Ga2Si2O7 (No. 14), oxygen-site vacancy (V_O), crystallographic site 4e at (0.3, 0.51, 0.15), synthesis conditions most favoring the defect by r²SCAN with HSE06 band edges (remark: further charges may be stable) → formation energy for EF in the middle of the band gap 0.90 eV
PtO2 (P63mc), F on O's site, site 2a at 0 0 0.11, in equilibrium with the phases into which the crystal would decompose by r²SCAN+rVV10 with HSE06 band edges → formation energy for EF in the middle of the band gap 1.37 eV
KSc2F7 (No. 65), fluorine self-interstitial (F_i), Δμ at the growth limit of lowest defect ΔHf by r²SCAN with HSE06 band edges → formation energy for EF in the middle of the band gap -0.78 eV
BaPr2Sc2O7 (No. 136), oxygen-site nitrogen (N_O), 8j site at (0.31, 0.31, 0.29), most favorable growth conditions for the defect by r²SCAN with HSE06 band edges (remark: further charges may be stable) → formation energy for EF in the middle of the band gap 1.42 eV
Ruddlesden-Popper Ca3Ti2O7, oxygen-site nitrogen (N_O), 8b position, fractional coordinates 0.08, 0.04, 0.24, optimal growth conditions for forming the defect by r²SCAN with HSE06 band edges (remark: further charges may be stable) → formation energy for EF in the middle of the band gap 2.05 eV
Zn3BeSe4 (No. 121), zinc on the beryllium site (Zn_Be), Δμ at the growth limit of lowest defect ΔHf by r²SCAN with HSE06 band edges → formation energy for EF in the middle of the band gap 0.05 eV
LiCuO (No. 139), lithium-site magnesium (Mg_Li), Δμ at the growth limit of lowest defect ΔHf by r²SCAN with HSE06 band edges → formation energy for EF in the middle of the band gap 1.91 eV
sulvanite-type copper tantalum sulfide, interstitial hydrogen atom (H_i), Δμ at the growth limit of lowest defect ΔHf by r²SCAN with HSE06 band edges → formation energy for EF in the middle of the band gap 2.19 eV
double perovskite calcium magnesium tungstate, calcium-site lanthanum (La_Ca), Δμ at the growth limit of lowest defect ΔHf by r²SCAN with HSE06 band edges (remark: further charges may be stable) → formation energy for EF in the middle of the band gap -1.45 eV
Mg2CdTe3 (No. 9), cadmium-site terbium (Tb_Cd), Δμ at the growth limit of lowest defect ΔHf by r²SCAN+rVV10 with HSE06 band edges → formation energy for EF in the middle of the band gap 1.11 eV
indium monosulfide (No. 58), sulfur-site oxygen (O_S), Δμ at the growth limit of lowest defect ΔHf by r²SCAN with HSE06 band edges → formation energy for EF in the middle of the band gap 0.49 eV
NH4ScAs2O7 (No. 14), oxygen-site fluorine (F_O), Wyckoff 4e, x = 0.15, y = 0.6, z = 0.02, equilibrated with the competing phases the compound would decompose into by r²SCAN with HSE06 band edges (remark: The perfect crystal gains by a distortion that a defect or a carrier set off in another calculation, so it is probably unstable at 0 K, and these numbers are for the undistorted form) → formation energy for EF in the middle of the band gap 1.09 eV
spinel Sn3N4 (Fd-3m), Fe on Sn's site, site 16d at 0.5 0.5 0.5, in equilibrium with the phases into which the crystal would decompose by r²SCAN with HSE06 band edges (remark: further charges may be stable) → formation energy for EF in the middle of the band gap 1.31 eV
barium metatantalate (No. 162), barium-site potassium (K_Ba), Δμ at the growth limit of lowest defect ΔHf by r²SCAN with HSE06 band edges → formation energy for EF in the middle of the band gap 0.14 eV
calcium titanium silicate (No. 15), silicon-site phosphorus (P_Si), Δμ at the growth limit of lowest defect ΔHf by r²SCAN with HSE06 band edges (remark: further charges may be stable) → formation energy for EF in the middle of the band gap -1.49 eV
LaPdSbO6 (No. 149), lanthanum-site zirconium (Zr_La), equilibrated with the crystal's decomposition phases by r²SCAN with HSE06 band edges (remark: further charges may be stable) → formation energy for EF in the middle of the band gap 1.68 eV
chalcopyrite GaAs0.5P0.5, interstitial hydrogen atom (H_i), Δμ at the growth limit of lowest defect ΔHf by r²SCAN with HSE06 band edges → formation energy for EF in the middle of the band gap 2.28 eV
Ba3(AsO4)2 (R-3m), N on O's site, site 18h at 0.16 0.84 0.57, in the growth that favours it most by r²SCAN with HSE06 band edges → formation energy for EF in the middle of the band gap 2.74 eV
Ba2CaBi2 (No. 36), barium-site vacancy (V_Ba), Wyckoff position 4a at (0, 0.04, 0), chemical potentials most favourable to the defect by r²SCAN+rVV10 with HSE06 band edges → formation energy for EF in the middle of the band gap 2.18 eV
Cu2CdGeSeS3 (No. 8), selenium-site fluorine (F_Se), Δμ at the growth limit of lowest defect ΔHf by r²SCAN with HSE06 band edges (remark: further charges may be stable) → formation energy for EF in the middle of the band gap 1.17 eV
C22H14 (P21), C vacancy, site 2a at 0.4 0.46 0.58, in equilibrium with the phases into which the crystal would decompose by r²SCAN+rVV10 with HSE06 band edges → formation energy for EF in the middle of the band gap -0.03 eV
Y2ScInS6 (No. 146), indium on the scandium site (In_Sc), Δμ at the growth limit of lowest defect ΔHf by r²SCAN with HSE06 band edges (remark: further charges may be stable) → formation energy for EF in the middle of the band gap 0.04 eV
γ-Ge3N4 (Fd-3m), Nd on Ge's site, site 8a at 0.12 0.12 0.12, in equilibrium with the phases into which the crystal would decompose by r²SCAN with HSE06 band edges → formation energy for EF in the middle of the band gap 4.58 eV
cesium tetrathioarsenate (No. 62), arsenic-site vacancy (V_As), Δμ at the growth limit of lowest defect ΔHf by r²SCAN+rVV10 with HSE06 band edges → formation energy for EF in the middle of the band gap 0.65 eV